Computed values

* rhombohedral Sr6HoScB6O18 [R-3]: r²SCAN (remark: 4f levels left out) formation energy relative to the convex hull 0.0 meV per atom, mass density 4.51 g/cc
* orthorhombic HgC10N2H8Br2 [Cmmm]: r²SCAN+rVV10 formation energy relative to the convex hull 251 meV per atom, cohesive energy Ec 4.80 eV per atom, mass density 3.02 g/cc, formation energy with SOC -0.060 eV per atom
* cubic YAgCs2Br6 [Fm-3m]: r²SCAN+rVV10 formation energy relative to the convex hull 0.0 meV per atom, cohesive energy Ec 3.62 eV per atom, mass density 4.51 g/cc
* Sr3Fe2MoO9 [P-3m1]: r²SCAN+U formation energy relative to the convex hull 0.0 meV per atom, mass density 5.54 g/cc
* orthorhombic PdSr2H4 [Pnma]: r²SCAN formation energy relative to the convex hull 0.0 meV per atom, cohesive energy Ec 3.07 eV per atom, mass density 4.68 g/cc
* monoclinic Sn3ULi2Se6 [C2/m]: r²SCAN+rVV10 formation energy relative to the convex hull 54 meV per atom, cohesive energy Ec 3.92 eV per atom, mass density 5.91 g/cc, formation energy with SOC -0.927 eV per atom
* triclinic C26H22MnN12 [P-1]: r²SCAN+rVV10 formation energy relative to the convex hull 232 meV per atom, cohesive energy Ec 5.10 eV per atom, mass density 1.50 g/cc
* Sn2SiSe4 [Cm]: r²SCAN+rVV10 formation energy relative to the convex hull 81 meV per atom, cohesive energy Ec 3.63 eV per atom, mass density 4.68 g/cc, formation energy with SOC -0.402 eV per atom
* orthorhombic Be2Na2Si3O9 [Pnma]: r²SCAN formation energy relative to the convex hull 5 meV per atom, cohesive energy Ec 5.95 eV per atom, mass density 2.57 g/cc
* tetragonal InCs4Br5 [I4]: r²SCAN+rVV10 formation energy relative to the convex hull 56 meV per atom, cohesive energy Ec 3.06 eV per atom, mass density 3.94 g/cc
* orthorhombic MnCsSe2 [Immm]: r²SCAN+rVV10 formation energy relative to the convex hull 79 meV per atom, cohesive energy Ec 3.47 eV per atom, mass density 4.44 g/cc
* monoclinic SrN3Cl [P21/m]: r²SCAN formation energy relative to the convex hull 28 meV per atom, cohesive energy Ec 4.52 eV per atom, mass density 3.23 g/cc